PET-OMAD-S (machine-learned potential) predicts that YRh4CuGa2 (P4/mmm) has a unit cell volume of 115.4 Å³ and a number of formula units Z of 1.
r2SCAN predicts that In4Bi3SbS8 (R-3m) has a cell volume (hexagonal axes, 48 atoms) of 1226 Å³.
TM gives CeSeF (P4/nmm) a cell volume V (Z = 2) of 116.9 Å³ and a volume per atom of 19.48 Å³.
PET-OMat-S (machine-learned potential) predicts that PtNi2Sn4 (R-3m) has a conventional cell volume (hexagonal axes) of 412.6 Å³, a number of atoms in the cell of 21 and a volume per atom of 19.65 Å³.